Simulation summary

Crystal  Symmetry  System  Theory  Remark  Result  lab value
m-zirconia  -  silicon–oxygen defect pair (Si_Zr–O_i)  DFT (r2SCAN)  the host may rearrange around Si_Zr–O_i(+2)  ε(1+/2+) − Ev -0.01 eV  -
Sr8SnPbO12 (strontium tin lead oxide)  R-3, rhombohedral  -  mBJ  -  median energy of optical transitions 9.565 eV  -
Ta2Nb8Rh  C2/m  -  DFT (r2SCAN)  -  electric field gradient Vzz at Ta -10.1 ×10²¹ V/m²; EFG asymmetry parameter η at the Ta site 0.50; magnitude of the Ta quadrupole coupling constant 774 MHz; highest nuclear quadrupole resonance frequency of tantalum 162 MHz; electric field gradient Vzz at Rh -2.27 ×10²¹ V/m²; EFG asymmetry parameter η at the Rh site 0.28  -
YCoS3  Pnma  -  DFT (r2SCAN)  -  shortest Co–S distance 2.23 Å; shortest Y–S distance 2.81 Å  -
Y3As2S  P-3m1, trigonal  -  DFT (r2SCAN)  -  ε″ (interband, 0.5 eV) 0.69; ε″ (interband, 0.75 eV) 0.35; ε″ (interband, 1 eV) 0.22; ε″ (interband, 1.25 eV) 0.17; ε″ (interband, 1.5 eV) 0.15; ε″ (interband, 2 eV) 3.4  -
CaZnAgSi2 (calcium zinc silver silicide)  I-4m2, tetragonal  -  hybrid DFT (HSE06)  doubtful: it includes the strain energy of another functional's geometry  formation energy -0.29 eV per atom  -
Mg2HfSe4 (magnesium hafnium selenide)  Cmmm, orthorhombic  (201)-oriented surface  r2SCAN+rVV10  -  E_vac − E_VBM 5.89 eV  -
BaSmCuS3 (barium samarium copper sulfide)  Cmcm, orthorhombic  hole transport  r2SCAN + SOC  -  Seebeck coefficient S at T = 300 K and doping concentration 1e+18 cm⁻³ 525 μV/K; Seebeck coefficient S at T = 300 K and doping concentration 1e+19 cm⁻³ 331 μV/K; Seebeck coefficient S at T = 300 K and doping concentration 1e+20 cm⁻³ 171 μV/K; Seebeck coefficient S at T = 300 K and doping concentration 1e+21 cm⁻³ 74 μV/K  -
As(0001)/PdS2 monolayer  -  -  r2SCAN+rVV10  -  unrelaxed work of adhesion 0.287 J/m^2; height of the monolayer above the substrate surface 3.05 Å; WF of the contact 4.55 eV; shift of the vacuum level caused by the 2D overlayer -0.0124 eV  -
C14H18Cl2N2S2  P2_1/c, monoclinic  -  r2SCAN+rVV10  -  S 3p orbital occupancy per atom 4.0; centroid of the occupied S 3p PDOS (E_VBM = 0) -2.11 eV; Cl 3p orbital occupancy per atom 5.7; centroid of the occupied Cl 3p PDOS (E_VBM = 0) -0.88 eV  -
Rb2Na3InBr6 (rubidium sodium indium bromide)  C2/m, monoclinic  -  r2SCAN+rVV10  -  formation energy -1.65 eV per atom  -
F-43m ZnS(100) on P42/nmc HfO2(001), fit 2  -  -  r2SCAN+rVV10  -  work per unit area to separate the interface into two free surfaces 0.462 J/m^2; shortest interatomic distance across the interface 2.03 Å; interfacial dipole shift 0.531 eV  -
2H-SnS2  P-3m1  -  r2SCANh  -  ion-clamped dielectric constant 5.83  electronic permittivity 5.7 (along c, infrared reflectivity)
ordered ScAuSn0.25Ge0.75  P-43m, cubic  -  HSE12  -  calculated band gap Eg 0.57 eV  -
Na2Li2PaSe4 (sodium lithium protactinium selenide)  C2/m, monoclinic  -  DFT (r2SCAN)  -  density-of-states mass of conduction electrons 4.8 mₑ; effective density of states at the conduction band edge at 300 K 2.7e+20 cm^-3; energy difference from the first conduction band to the next with the same spin 0.04 eV; energy of the opposite-spin conduction band minimum above the CBM 0.52 eV; effective mass of a hole (m*h) 20 mₑ; hole DOS mass mdh 12 mₑ  -
LaYZn2Ga2 intermetallic  P3m1, trigonal  -  DFT (r2SCAN)  -  Re(ε) at 633 nm -3.8; ε″(633 nm) 18  -